DFT results

Crystal	Symmetry	Method	Remark	Total magnetic moment [μB per formula unit]
Na2Cu2US4	C2/m	r2SCAN meta-GGA	-	0.00
Bi4Si3O12	I-43d	r²SCAN+rVV10	-	0.00
MnCoNiGa	I-4m2	r2SCAN meta-GGA	-	5.38
MnIr3	P63/mmc	DFT (PBEsol)	not the ground state	1.60
perovskite cesium calcium hydride	Pm-3m	r²SCANh	-	0.00
Fe4N3	I4/mmm	r2SCAN meta-GGA	-	10.81
vacancy-ordered double perovskite cesium hexachlorotungstate(IV)	Fm-3m	r²SCAN+U+rVV10	-	0.00
Mg2Ru5Sn3	C2/m	r2SCAN meta-GGA	-	0.00
Li2TcI6	R-3	r²SCAN+rVV10	-	0.00
BaSr2BiF4	P4/mmm	r2SCAN meta-GGA	-	0.00
NbRu3H	Pm-3m	r2SCAN meta-GGA	-	0.00
Mn2ZnAs2	P-3m1	r2SCAN meta-GGA	-	8.62
La3MgO	Pm-3m	r²SCAN+rVV10	-	0.00
Na3CaFe2(PO4)3	P-1	r²SCAN+U	the magnetic order is undecided	0.00
MgBeSiO4	Cmcm	r2SCAN meta-GGA	-	0.00
MnAu2Ga	Fm-3m	r2SCAN meta-GGA	another spin order may be lower	4.15
MgMn2Pt9	P4/mmm	SOGGA	other calculations of this phase find no net moment	7.91
NbRuCoIr	F-43m	MS-PBEl	another spin order may be lower	2.79
perovskite barium zirconium sulfide	Pnma	r2SCAN meta-GGA	-	0.00
PbGeS3	P21	r²SCAN+rVV10	-	0.00
Fe4GaZn	P-1	r²SCAN+rVV10	another spin order may be lower	9.64
La2Ru2Pb	Cmmm	r2SCAN meta-GGA	the magnetic order is undecided	0.00
TiIrCoAl	F-43m	DFT (PBEsol)	other calculations of this phase find no net moment	1.00
Pd7Ni3	C2/m	N12	-	4.25
Pd4NiAu	P4/mmm	DFT (PBEsol)	doubtful; another spin order may be lower	1.84
Nb3Co4Zn	R-3m	r²SCAN+rVV10	another spin order may be lower	5.05
Na3LuV2O8	P21/c	PBE+U	-	0.00
MnIr3Al2	P-3m1	DFT-LDA	other calculations of this phase find no net moment	4.05
CuSn3O4	I4mm	rVV10	not the ground state	0.63
MnP-type RhSb	-	DFT (PBEsol)	-	0.00
Nb2O5 (niobia)	P2/m	HSE06 hybrid DFT	-	0.00
PbLa2S4	I-42d	r2SCAN meta-GGA	-	0.00